Simulation summary

ordered Ba0.5Ca0.5Mo2O4 [Amm2] was studied in PBEsol+DMFT, where its γel equals 8.379 mJ/(mol K²).

VRe8 [I4/mmm] was studied in PBEsol+DMFT, where its γel equals 21.690 mJ/(mol K²).

A sheet of V3Te2 [I4/mmm] (1 layer) was studied in PBEsol+DMFT, where its γel equals 11.155 mJ/(mol K²).

TaTiMoPd [P4mm] (+4.5% shear strain between [100] and [001]) was studied in PBEsol+DMFT, where its γel equals 7.620 mJ/(mol K²).

Within PBEsol+DMFT, W2CoAl3 [R-3m] is found to have a γel of 4.002 mJ/(mol K²).

Within PBEsol+DMFT, Ti3Cu4SiGe [P-6] is found to have a γel of 13.140 mJ/(mol K²).

VCo3Al2 [P4/mmm] (uniaxially strained by +2.4% along [001]) was studied in PBEsol+DMFT, where its γel equals 28.092 mJ/(mol K²).

Heusler NbCo2Al [Fm-3m] (at 8 gigapascals) was studied in PBEsol+DMFT, where its γel equals 24.332 mJ/(mol K²).

PdCu2 [P-3m1] was studied in PBEsol+DMFT, where its γel equals 2.265 mJ/(mol K²).

Within PBEsol+DMFT, Zr3Ti3Ge2As [P-62m] is found to have a γel of 8.676 mJ/(mol K²).

Within PBEsol+DMFT, RuZn3 [I4/mmm] is found to have a γel of 5.084 mJ/(mol K²).

TaW2Ti [Imm2] was studied in PBEsol+DMFT, where its γel equals 8.676 mJ/(mol K²).

CsTiSe2 [C2/c] (-2% (100) biaxial strain) was studied in PBEsol+DMFT, where its γel equals 22.436 mJ/(mol K²).

Within PBEsol+DMFT, Rh6CuNiAl4 [I4/mmm] (-2.4% (001) biaxial strain) is found to have a γel of 32.12 mJ/(mol K²).

CoInRu4 [Pm] was studied in PBEsol+DMFT, where its γel equals 24.582 mJ/(mol K²).

Within PBEsol+DMFT, BaRhAs2 [R-3m] is found to have a γel of 4.240 mJ/(mol K²).

Ti6Zn2C [Fm-3m] was studied in PBEsol+DMFT, where its γel equals 46.188 mJ/(mol K²).

Within PBEsol+DMFT, Nb2PtNi [P4/mmm] is found to have a γel of 7.436 mJ/(mol K²).

The (100) surface of Co4Ni [C2/m] (10.6 Å film) was studied in PBEsol+DMFT, where its γel equals 90.05 mJ/(mol K²).

Within PBEsol+DMFT, V2Sn3S6Se4 [P3m1] (uniaxially strained by +3% along [11-20]) is found to have a γel of 100.36 mJ/(mol K²).

Nb4LiAlC2 [P-6m2] was studied in PBEsol+DMFT, where its γel equals 11.032 mJ/(mol K²).

Mg6Rh2Pt [P-3m1] (-2% (0001) biaxial strain) was studied in PBEsol+DMFT, where its γel equals 5.841 mJ/(mol K²).

YZnNiGe2 [I-4m2] was studied in PBEsol+DMFT, where its γel equals 2.950 mJ/(mol K²).

Within PBEsol+DMFT, Co5In2Ni [R3m] (+1% (10-10) biaxial strain) is found to have a γel of 154.88 mJ/(mol K²).